Q: What does WC give for CrPt (Pmma) (remark: not the ground state; doubtful)?
A: The calculated energy band gap is 0.00 eV.

Q: What does r²SCAN+rVV10 with HSE06 band edges give for Rb on the Pr site (Rb_Pr) in P₄Pr₃Rb₃S₁₆ (P1̄) (site 2i at 0.26 0.72 0.26)?
A: The luminescence band width at 300 K for capture of an electron by the defect with charge -1 is 0.49 eV.

Q: What does r2SCAN give for K2AuCuS2 (C2/m)?
A: The electron band mass is 0.36 mₑ.

Q: What does r2SCAN give for Ca₂La₂MgO₁₂Ti₃ (P1)?
A: The average QTAIM atomic volume of Ca is 11.7 Å^3, the average QTAIM atomic volume of La is 17.2 Å^3, the average QTAIM atomic volume of Mg is 4.4 Å^3, the average QTAIM atomic volume of Ti is 6.7 Å^3 and the average QTAIM atomic volume of O is 12.7 Å^3.

Q: What does HSE06 give for Se vacancy in MgZnSe2 (Pmn21) (site 2a at 0 0.38 0.26) (remark: further charges may be stable)?
A: The (0/2+) defect level above the top of the valence band is 1.69 eV, the (0/2+) defect level below the bottom of the conduction band is 1.29 eV, the (2−/0) defect level above the top of the valence band is 2.87 eV and the (2−/0) defect level below the bottom of the conduction band is 0.11 eV.

Q: What does r2SCAN give for Ag₁₀Ga₂Sr (Fmmm)?
A: The interband ε2 at 3 eV is 4.6 and the interband ε2 at 5 eV is 4.0.

Task: estimate the r2SCAN result for AsK₂Li₄Sb (Pmm2) (+2.25% biaxial strain in the (001) plane).
Answer: median of the optical transition energies 3.912 eV, strain energy per atom 3.125 meV atom⁻¹ and avg. in-plane stress (+ = tension) 1.075 GPa

Q: What does r2SCAN give for Mg2ZrPt5 (I4/mmm)?
A: The abs. cross section per particle volume (small sphere in water, 400–700 nm) is 8.9 μm²/μm³ and the abs. cross section per particle volume (small sphere in water, 700–1350 nm) is 4.4 μm²/μm³.